When orthorhombic SrZr5N7 (Cmcm, no. 63) is calculated with r2SCAN, the Sr 4d PDOS at EF (states/eV/Sr atom) is 0.031, the Zr 4d PDOS at EF (states/eV/Zr atom) is 0.26 and the N 2p PDOS at EF (states/eV/N atom) is 0.041.

When monoclinic Lu2WO6(101) covered by tetragonal Ti3Ge(110) is calculated with r2SCAN+rVV10 (remark: this method failed a lab check: work of separation), the work of separation per unit area is 2.70 J/m^2.

When TaW4Mo3 (Pmmm) is calculated with r2SCAN, the reflectance at a wavelength of 450 nm is 55 %, the reflectance at a wavelength of 550 nm is 56 %, the reflectance at a wavelength of 633 nm is 59 % and the reflectance at a wavelength of 650 nm is 59 %.

When tetragonal Sc2ZrSnB (P4/mmm, no. 123) is calculated with r2SCAN, the magnitude of the B quadrupole coupling constant is 0.246 MHz and the max. NQR freq. (B) is 0.123 MHz.